Computed values

Rh3Te8 in R-3, (02-21) surface
functional: RPBE
E_ads(C) from RPBE: 3.87 eV
RPBE-calculated adsorption energy E_ads for CH3: 1.11 eV
RPBE adsorption energy of C relative to that of CH3: 2.76 eV

tetragonal intermetallic Gd2Cu2In in P4/mbm, tetragonal, (001) surface
functional: RPBE
E_ads(C) from RPBE: 2.08 eV

monoclinic nickel antimonide Ni7Sb2 in C2/m, monoclinic, (310) surface
functional: RPBE
E_ads(C) from RPBE: 1.77 eV
E_ads(O) from RPBE: 0.30 eV
RPBE adsorption energy of C relative to that of O: 1.47 eV

trigonal intermetallic PdAuSn2 in P-3m1, trigonal, (10-10) surface
functional: RPBE
E_ads(C) from RPBE: 4.21 eV
RPBE-calculated adsorption energy E_ads for CH3: 0.85 eV
RPBE adsorption energy of C relative to that of CH3: 3.35 eV

orthorhombic intermetallic GdPd2Cu3 in Imm2, orthorhombic, (101) surface
functional: RPBE
E_ads(C) from RPBE: 3.11 eV